Simulation summary

We ran DFT-LDA on rock-salt MgTe and found that its onset of strong absorption (10 per μm) is 2.494 eV, its reflectance at 589 nm is 32.83 %, its refractive index at 589 nm is 3.684, its extinction coefficient at 589 nm is 0.002, its refractive index at 193 nm is 1.242 and its extinction coefficient at 193 nm is 2.766.
When hexagonal LiO (P63/mmc) (-0.75% uniaxial strain along [1-100]) is calculated with GGA-PBEsol, the onset of strong absorption (10 per μm) is 4.152 eV, the reflectance at 589 nm is 10.97 %, the refractive index at 589 nm is 1.990, the extinction coefficient at 589 nm is 0.035, the refractive index at 193 nm is 1.828 and the extinction coefficient at 193 nm is 0.016.
When anorpiment (As2S3) (P-1) is calculated with rev-vdW-DF2, the onset of strong absorption (10 per μm) is 2.286 eV, the reflectance at 589 nm is 33.07 %, the refractive index at 589 nm is 3.694, the extinction coefficient at 589 nm is 0.208, the refractive index at 193 nm is 1.523 and the extinction coefficient at 193 nm is 1.877. Experiment gives As2S3 (amorphous) a refractive index of 2.41 (infrared glass).
We ran HSE on Mg4ZnHgAs4 (P3m1) and found that its onset of strong absorption (10 per μm) is 2.031 eV, its reflectance at 589 nm is 38.94 %, its refractive index at 589 nm is 4.229, its extinction coefficient at 589 nm is 0.598, its refractive index at 193 nm is 1.324 and its extinction coefficient at 193 nm is 2.616.